First-principles data

When K4As2Se5 [Cm] is calculated with r2SCAN, the crystal density is 2.95 g/cm3, the energy relative to competing phases is 115 meV atom⁻¹ and the E_coh is 2.83 eV per atom.
We ran r2SCAN+rVV10 on amorphous Hf77Al12Ti11 oxide (remark: a learned potential made the glass) and found that its volumetric mass density is 8.30 g/cm3.
We ran r2SCAN+U on Al2TiV2O10 [P21/m] and found that its crystal density is 3.77 g/cm3 and its energy relative to competing phases is 35 meV atom⁻¹.
When LiScAuAl [F-43m] is calculated with r2SCAN, the crystal density is 6.99 g/cm3 and the E_coh is 3.85 eV per atom.
We ran r2SCAN+rVV10 on YGaS3 [Ama2] (remark: elastically unstable) and found that its crystal density is 3.34 g/cm3.
We ran r2SCAN+rVV10 on a-Si0.79Ca0.21O1.05N0.49 (remark: a learned potential made the glass) and found that its mass per unit volume is 2.758 g/cm3, its elastic modulus (E) is 110.429 GPa, its average cation coordination is 4.465, its avg. bond length is 1.905 Å and its formation energy is -2.409 eV per atom.
When Mo2AlRh [Pmm2] is calculated with PBEsol, the crystal density is 9.149 g/cm3, the average nearest-neighbor distance is 2.601 Å, the cell parameter a is 2.730 Å, the unit cell dimension b is 4.407 Å, the cell parameter along the c axis is 4.854 Å and the mean bond length between the Al site and its 12 nearest neighbours is 2.742 Å.
When MgMnTiS4 [Imma] is calculated with r2SCAN, the crystal density is 3.03 g/cm3, the energy relative to competing phases is 67 meV atom⁻¹, the E_coh is 4.44 eV per atom and the N(EF) is 0.21 per eV per atom.
When Ba3Yb2Co2N4 [Pccn] is calculated with r2SCAN, the crystal density is 6.73 g/cm3, the energy relative to competing phases is 130 meV atom⁻¹, the E_coh is 4.28 eV per atom and the N(EF) is 0.71 per eV per atom.
We ran r2SCAN on Ba2Ti2O5 [P4/mmm] and found that its crystal density is 5.78 g/cm3, its energy relative to competing phases is 49 meV atom⁻¹, its E_coh is 6.21 eV per atom and its N(EF) is 0.19 per eV per atom.
We ran r2SCAN on Fe2TaSi [Fm-3m] and found that its crystal density is 10.73 g/cm3, its energy relative to competing phases is 107 meV atom⁻¹, its E_coh is 5.78 eV per atom and its N(EF) is 0.26 per eV per atom.
When RbNa2H2F [I4/mmm] is calculated with r2SCAN, the crystal density is 2.336 g/cm3, the average nearest-neighbor distance is 2.395 Å, the cell parameter a is 3.763 Å, the cell parameter along the c axis is 15.31 Å and the mean bond length between the Na site and its 6 nearest neighbours is 2.593 Å.
When Ba2LaAg2 [P4/mmm] is calculated with r2SCAN, the crystal density is 5.31 g/cm3, the energy relative to competing phases is 115 meV atom⁻¹, the E_coh is 2.85 eV per atom and the N(EF) is 1.02 per eV per atom.
We ran r2SCAN on Ti6Al2C [Fm-3m] and found that its crystal density is 4.21 g/cm3.
We ran r2SCAN on MgTa2O6 [C2/m] and found that its crystal density is 7.187 g/cm3, its average nearest-neighbor distance is 1.885 Å, its cell parameter a is 9.846 Å, its unit cell dimension b is 3.760 Å, its cell parameter along the c axis is 6.664 Å and its lattice parameter β (conventional cell) is 115.4 °.
When Ta2Au2Ge [P4/m] is calculated with r2SCAN, the crystal density is 15.89 g/cm3, the energy relative to competing phases is 68 meV atom⁻¹, the E_coh is 5.50 eV per atom and the N(EF) is 0.41 per eV per atom.